First-principles data

According to DFT-r2SCAN, Nb2TeO8 [C2/m] has a mean Bader atomic volume of niobium of 10.6 Å^3, a mean Bader atomic volume of tellurium of 8.1 Å^3 and a mean Bader atomic volume of oxygen of 15.8 Å^3.
According to DFT-r2SCAN, Pd6AuIn [P-6m2] has a bulk elastic modulus of 168 GPa.
At the DFT-PBEsol level, Ni5Si [Pmmn] shows a ΔHf of -0.3 eV/atom.
According to r²SCAN+U, Ba2Sr2La2Cu6O13 [Fmm2] has an electric field gradient Vzz at Ba of 11.0 ×10²¹ V/m², a barium electric field gradient (EFG) asymmetry parameter of 0.08, a magnitude of the Ba quadrupole coupling constant of 62.9 MHz, a Ba NQR frequency ν_NQR (highest line) of 31.5 MHz, an electric field gradient Vzz at Sr of -5.61 ×10²¹ V/m² and a strontium electric field gradient (EFG) asymmetry parameter of 0.60.
According to r²SCAN+rVV10, melt-quenched amorphous Y-Si-Lu-Hf-O (cation ratio Y:Si:Lu:Hf = 41:22:21:16) (remark: a learned potential made the glass) has a high-frequency dielectric constant ε∞ of 3.55 and a static dielectric constant ε0 of 14.4.
At the DFT-HSE06 level, Au2InGaTe4 [I-4] (at a pressure of 8 GPa) shows an atomic volume of 28 Å3/atom.
At the DFT-r2SCAN level, Sc6AgGa2 [P42/mnm] shows a number of interstitial electrons per formula unit of 0.24.
According to DFT-r2SCAN, Ca2AgZnN [P21/m] has a real part of the dielectric constant at a wavelength of 633 nm of 0.70 and an ε″(633 nm) of 8.5.
At the DFT-r2SCAN level, SrCo3Ga2 [P6/mmm] shows a magnitude of the Co quadrupole coupling constant of 39.3 MHz, a Co NQR frequency ν_NQR (highest line) of 8.29 MHz, an electric field gradient Vzz at Ga of -5.63 ×10²¹ V/m², a gallium electric field gradient (EFG) asymmetry parameter of 0.00, a magnitude of the Ga quadrupole coupling constant of 23.3 MHz and a Ga NQR frequency ν_NQR (highest line) of 11.6 MHz.
At the DFT-r2SCAN level, Be13C5N2 [Pnma] shows a net magnetic moment μ of 0.0 μB/atom.
According to r²SCAN+rVV10, La2SiAs [Cmcm] has a bare intraband plasma frequency ħω_p of 2.34 eV, a minimum Drude plasma frequency over polarization directions of 1.66 eV, a lowest volume plasmon energy Ep of 12.63 eV, a solar-weighted absorptance of an optically thick sample of 60 %, a visible transmittance T_vis at a film thickness of 10 nm of 39 % and a width of the hyperbolic region of 0.00 eV.
According to DFT-r2SCAN, TlMgPS4 [P21/m] has a ΔHf of -0.8 eV/atom.
According to r²SCAN+U, LaAg2CuF8 [P-1] has a shortest Cu–F bond length of 1.86 angstrom, a shortest Ag–F bond length of 2.20 angstrom and a shortest La–F bond length of 2.38 angstrom.
According to DFT-r2SCAN, Sr2IrPdAl4 [Amm2] has a real part of the dielectric constant at a wavelength of 633 nm of -5.6 and an ε″(633 nm) of 8.7.
At the DFT-r2SCAN level, the (101) surface of MnAl [Pmma] (ending in half a plane of Al over half a plane of Al and Mn) shows a shift of the outer Al atoms toward the vacuum, relative to the slab midplane of -0.13 angstrom.
At the r²SCAN+U+rVV10 shifted to the HSE06 gap level, KTl2TiBr6 [P-1] shows a n∞ of 1.97, a high-frequency dielectric constant of 3.88, a real part of the complex refractive index at 589 nm of 2.05, a long-wavelength refractive-index anisotropy of 0.026, a 589 nm birefringence of 0.034 and a photon energy at which the direct absorption coefficient reaches 1 μm⁻¹ of 3.51 eV.
At the DFT-HSE06 level, Hf2BSe [R3m] (lattice fixed to that of Hf2CSe) shows a theoretical band gap Eg of 0.0 eV.
According to RPA@r²SCAN, ZnY2SiN4 [I-42m] (remark: doubtful: it includes the strain energy of another functional's geometry) has a ΔHf of -1.0 eV/atom.
According to DFT-r2SCAN, SrNbO3 [Pnma] has a mass density of 5.80 g/cc.
According to r²SCAN+rVV10, C3H16N2O8P2 [C2/c] has an E above hull of 39 meV per atom, an E_coh per atom of 4.23 eV/atom and a mass density of 1.86 g/cc.
According to DFT-r2SCAN, Cs3Sr(AsO4)2 [C2/m] has an E above hull of 55 meV per atom, an E_coh per atom of 4.23 eV/atom and a mass density of 4.61 g/cc.
According to DFT-HSE06, the (100) surface plane of YAgSn2Se4 [P2/m] (terminated by a half-occupied layer of AgSn, with 2 Se beneath, from the bulk band edges) has a VBM depth below vacuum of 4.0 eV.
According to DFT-PBEsol, TiMo2VSi4 [Pmm2] (remark: without LO-TO splitting) has a maximum zone-center phonon frequency (no LO-TO splitting) of 440 1/cm.
According to r²SCAN+U, TmCrO4 [I4122] has a valence-band effective DOS at 300 K of 5.1e+20 cm^-3, an energy offset ΔE to the next same-spin valence band of 0.00 eV and an energy spacing ΔE between the α- and β-spin valence-band tops of 2.07 eV.